Calculated properties

Calculations on Ca5ZnO6 (C2/m) with r2SCAN yield an ε∞ of 3.74, an ε_ion of 41.2, an index of refraction (n) of 1.93, a linear birefringence of 0.003, a reflectance in the transparent region below the gap of 0.101 and an optical polarizability of 17.9 Å³ per formula unit.